{"compound": "Hf3Co2Ni3", "space_group": "P-62m", "method": "SevenNet-0 (machine-learned potential)", "remark": "doubtful: it relaxed to a cell whose proportions differ from the given one's by over 8%", "second-order elastic constant C44 [GPa]": 41.65, "νH": 0.414, "longitudinal acoustic velocity (polycrystalline average) [km/s]": 4.202, "shear sound speed (polycrystalline) [km/s]": 1.606, "Debye temperature ΘD from the average sound velocity [K]": 220.8}
{"compound": "Au14InNi", "space_group": "No. 38", "method": "r²SCAN", "number of electrons in occupied 3d states per Ni atom": 8.9, "occupied Ni 3d band center relative to the Fermi level [eV]": -1.00, "number of electrons in occupied 5d states per Au atom": 9.8, "occupied Au 5d band center relative to the Fermi level [eV]": -4.45, "number of electrons in occupied 5s states per In atom": 1.3, "occupied In 5s band center relative to the Fermi level [eV]": -6.38}
{"compound": "InSSe", "space_group": "No. 14", "method": "r²SCAN+rVV10", "46 component of the elastic stiffness tensor in Voigt notation [GPa]": 0.3}
{"compound": "Ti2Ta4Nb5", "space_group": "P-1", "system": "(011) surface", "method": "r²SCAN", "specific surface energy [J m⁻²]": 2.34}
{"compound": "BiCCaFO4", "space_group": "No. 54", "method": "r²SCAN", "hole mass along the a-axis [m_0]": 7.0, "hole mass parallel to the c-axis [m_0]": 8.0, "mh* (∥ b) [m_0]": 27}
{"compound": "cubic O3SrTa(310) slab", "method": "r²SCAN", "specific surface energy [J m⁻²]": 1.16}
{"compound": "Ba2GePd4Sn3", "space_group": "No. 115", "method": "r²SCAN", "volume-specific absorption cross-section σ_abs/V of a small sphere in H₂O (400–700 nm) [μm²/μm³]": 35, "volume-specific absorption cross-section σ_abs/V of a small sphere in H₂O (700–1350 nm) [μm²/μm³]": 4.8}
{"compound": "MgO3Re", "space_group": "No. 161", "method": "r²SCAN", "K0 [GPa]": 209}
{"compound": "AsCoO6Pt", "space_group": "No. 163", "method": "r²SCAN+U", "volume [Å³/atom]": 10.3}
{"compound": "Ge2In4La2Rh", "space_group": "No. 139", "method": "MACE-MPA-0 (machine-learned potential)", "volume [Å³/atom]": 24.9}
{"compound": "NaSc2BiO6", "space_group": "R3", "system": "at 8 GPa", "method": "HSE", "calculated energy band gap [eV]": 3.68}
{"compound": "AlCr3VSe8", "space_group": "R3m", "method": "r²SCAN + SOC", "mL(Cr) with spins along the c direction [μ_B]": -0.005, "mL(V) with spins along the c direction [μ_B]": -0.027, "m_orb(Cr) for M ∥ a [μ_B]": -0.007, "m_orb(V) for M ∥ a [μ_B]": -0.045}